Simulation summary

| Crystal | Space group | Method | Volume of the conventional unit cell [Å³] | Number of formula units Z | Volume per atom [Å³] |
|---|---|---|---|---|---|
| Hf3PtSi4 | Pm | PET-OMat-S (machine-learned potential) | 135.8 | 1 | 16.98 |